Computed values

At the r²SCAN level, In2Ca2SrN4 in P2_1, #4 shows a density of 4.87 g/cm³ and a cohesive energy of 3.99 eV/atom.

According to r²SCAN, amorphous Co67W14B13Zr6 alloy (remark: a learned potential made the glass) has a density of 10.460 g/cm³ and a formation energy of 0.070 eV/atom.

According to r2SCAN+rVV10, amorphous 47.3MgO–21.2Al2O3–31.5SiO2 (mol%) (remark: a learned potential made the glass) has a density of 2.908 g/cm³, a Young's modulus of 115.833 GPa, a mean coordination of the cations of 4.527, a mean bond length of 1.859 Å and a formation energy of -3.072 eV/atom.

According to r2SCAN+rVV10, a-Ge27Sb19Se54 (remark: a learned potential made the glass) has a density of 4.899 g/cm³, a Young's modulus of 21.863 GPa, a mean coordination of 2.760, a mean bond length of 2.530 Å and a formation energy of -0.146 eV/atom.